Computed values

Q: What does r²SCAN + spin-orbit coupling give for SnHg2Br2 in R-3m?
A: The valence spin splitting is 0.00 meV, the valence spin splitting coefficient α is 0.00 eV Å, the conduction spin splitting is 0.00 meV and the conduction spin splitting coefficient α is 0.00 eV Å.

Task: estimate the r²SCAN + spin-orbit coupling result for Nb2AcTlO7 in P4/mmm.
Answer: valence spin splitting 0.00 meV, valence spin splitting coefficient α 0.00 eV Å, conduction spin splitting 0.00 meV and conduction spin splitting coefficient α 0.00 eV Å

Q: What does r²SCAN + spin-orbit coupling give for SnZrSeS3 in Pmn21?
A: The valence spin splitting is 13 meV, the conduction spin splitting is 24 meV and the conduction spin splitting coefficient α is 0.86 eV Å.

Q: What does r²SCAN + spin-orbit coupling give for Ag4SCl2 in P21/m?
A: The valence spin splitting is 0.00 meV, the valence spin splitting coefficient α is 0.00 eV Å, the conduction spin splitting is 0.00 meV and the conduction spin splitting coefficient α is 0.00 eV Å.

Q: What does r²SCAN + spin-orbit coupling give for Pb2LiRbBr6 in R3?
A: The valence spin splitting is 12 meV, the valence spin splitting coefficient α is 0.29 eV Å, the conduction spin splitting is 340 meV and the conduction spin splitting coefficient α is 1.6 eV Å.

Task: estimate the r²SCAN + spin-orbit coupling result for Rb2TeO4 in Ama2.
Answer: valence spin splitting 1 meV and conduction spin splitting 0.00 meV

Task: estimate the r²SCAN + spin-orbit coupling result for HfLa2Cs2S6 in C2/m.
Answer: valence spin splitting 0.00 meV, valence spin splitting coefficient α 0.00 eV Å, conduction spin splitting 0.00 meV and conduction spin splitting coefficient α 0.00 eV Å

Task: estimate the r²SCAN + spin-orbit coupling result for Na2Sn2Ge2O7 in P-3.
Answer: valence spin splitting 0.00 meV, valence spin splitting coefficient α 0.00 eV Å, conduction spin splitting 0.00 meV and conduction spin splitting coefficient α 0.00 eV Å

Task: estimate the r²SCAN + spin-orbit coupling result for C4H9ClN2 in C2/c.
Answer: valence spin splitting 0.00 meV, valence spin splitting coefficient α 0.00 eV Å, conduction spin splitting 0.00 meV and conduction spin splitting coefficient α 0.00 eV Å

Q: What does r²SCAN + spin-orbit coupling give for SrCaMg30O32 in P4/mmm?
A: The valence spin splitting is 0.00 meV, the valence spin splitting coefficient α is 0.00 eV Å, the conduction spin splitting is 0.00 meV and the conduction spin splitting coefficient α is 0.00 eV Å.

Q: What does r²SCAN + spin-orbit coupling give for BaH6F8 in P-62c?
A: The valence spin splitting is 0.00 meV and the conduction spin splitting is 0.00 meV.

Q: What does r²SCAN + spin-orbit coupling give for GaCl2F in Pnna?
A: The valence spin splitting is 0.00 meV, the valence spin splitting coefficient α is 0.00 eV Å, the conduction spin splitting is 0.00 meV and the conduction spin splitting coefficient α is 0.00 eV Å.

Task: estimate the r²SCAN + spin-orbit coupling result for HgPb2O2I2 in C2/m.
Answer: valence spin splitting 0.00 meV, valence spin splitting coefficient α 0.00 eV Å, conduction spin splitting 0.00 meV and conduction spin splitting coefficient α 0.00 eV Å

Q: What does r²SCAN + spin-orbit coupling give for NaTeO2Br in P21/m?
A: The valence spin splitting is 0.00 meV, the valence spin splitting coefficient α is 0.00 eV Å, the conduction spin splitting is 0.00 meV and the conduction spin splitting coefficient α is 0.00 eV Å.

Task: estimate the r²SCAN + spin-orbit coupling result for BiY2Cs3Se6 in C2/m.
Answer: valence spin splitting 0.00 meV, valence spin splitting coefficient α 0.00 eV Å, conduction spin splitting 0.00 meV and conduction spin splitting coefficient α 0.00 eV Å

Q: What does r²SCAN + spin-orbit coupling give for SiO2 in P213?
A: The valence spin splitting is 1 meV and the conduction spin splitting is 0.00 meV.

Task: estimate the r²SCAN + spin-orbit coupling result for AuAgC4S4O12F12 in C2/c.
Answer: valence spin splitting 0.00 meV, valence spin splitting coefficient α 0.00 eV Å, conduction spin splitting 0.00 meV and conduction spin splitting coefficient α 0.00 eV Å

Q: What does r²SCAN + spin-orbit coupling give for Zn2P4O12·8H2O in P-1?
A: The valence spin splitting is 0.00 meV, the valence spin splitting coefficient α is 0.00 eV Å, the conduction spin splitting is 0.00 meV and the conduction spin splitting coefficient α is 0.00 eV Å.

Task: estimate the r²SCAN + spin-orbit coupling result for Al2AgKBr8 in P-3.
Answer: valence spin splitting 0.00 meV, valence spin splitting coefficient α 0.00 eV Å, conduction spin splitting 0.00 meV and conduction spin splitting coefficient α 0.00 eV Å

Task: estimate the r²SCAN + spin-orbit coupling result for Sr4PSe2Br in P2/m.
Answer: valence spin splitting 0.00 meV, valence spin splitting coefficient α 0.00 eV Å, conduction spin splitting 0.00 meV and conduction spin splitting coefficient α 0.00 eV Å

Q: What does r²SCAN + spin-orbit coupling give for Cs4HBr2Cl in P2/m?
A: The valence spin splitting is 0.00 meV, the valence spin splitting coefficient α is 0.00 eV Å, the conduction spin splitting is 0.00 meV and the conduction spin splitting coefficient α is 0.00 eV Å.

Q: What does r²SCAN + spin-orbit coupling give for NaInB2F8 in P-3?
A: The valence spin splitting is 0.00 meV, the valence spin splitting coefficient α is 0.00 eV Å, the conduction spin splitting is 0.00 meV and the conduction spin splitting coefficient α is 0.00 eV Å.

Q: What does r²SCAN + spin-orbit coupling give for C10H8CdClN3O2 in P-1?
A: The valence spin splitting is 0.00 meV, the valence spin splitting coefficient α is 0.00 eV Å, the conduction spin splitting is 0.00 meV and the conduction spin splitting coefficient α is 0.00 eV Å.

Task: estimate the r²SCAN + spin-orbit coupling result for Sr2KAtO6 in R-3.
Answer: valence spin splitting 0.00 meV, valence spin splitting coefficient α 0.00 eV Å, conduction spin splitting 0.00 meV and conduction spin splitting coefficient α 0.00 eV Å

Task: estimate the r²SCAN + spin-orbit coupling result for GaRbSiO4 in P31c.
Answer: valence spin splitting 0.00 meV and conduction spin splitting 0.00 meV

Q: What does r²SCAN + spin-orbit coupling give for K3YV2O8 in P-3m1?
A: The valence spin splitting is 0.00 meV, the valence spin splitting coefficient α is 0.00 eV Å, the conduction spin splitting is 0.00 meV and the conduction spin splitting coefficient α is 0.00 eV Å.

Q: What does r²SCAN + spin-orbit coupling give for AuRb5Sb2 in R-3m?
A: The valence spin splitting is 0.00 meV, the valence spin splitting coefficient α is 0.00 eV Å, the conduction spin splitting is 0.00 meV and the conduction spin splitting coefficient α is 0.00 eV Å.

Task: estimate the r²SCAN + spin-orbit coupling result for RaTlNaO3 in C2/c.
Answer: valence spin splitting 0.00 meV, valence spin splitting coefficient α 0.00 eV Å, conduction spin splitting 0.00 meV and conduction spin splitting coefficient α 0.00 eV Å

Q: What does r²SCAN + spin-orbit coupling give for Cs3Ga3V4O16 in P-1?
A: The valence spin splitting is 0.00 meV, the valence spin splitting coefficient α is 0.00 eV Å, the conduction spin splitting is 0.00 meV and the conduction spin splitting coefficient α is 0.00 eV Å.

Q: What does r²SCAN + spin-orbit coupling give for ZnLi6O4 in P42/nmc?
A: The valence spin splitting is 0.00 meV, the valence spin splitting coefficient α is 0.00 eV Å, the conduction spin splitting is 0.00 meV and the conduction spin splitting coefficient α is 0.00 eV Å.

Q: What does r²SCAN + spin-orbit coupling give for tarapacaite (CrK2O4)?
A: The valence spin splitting is 0.00 meV, the valence spin splitting coefficient α is 0.00 eV Å, the conduction spin splitting is 0.00 meV and the conduction spin splitting coefficient α is 0.00 eV Å.

Q: What does r²SCAN + spin-orbit coupling give for KYNb6F18 in R3?
A: The valence spin splitting is 0.00 meV and the conduction spin splitting is 3 meV.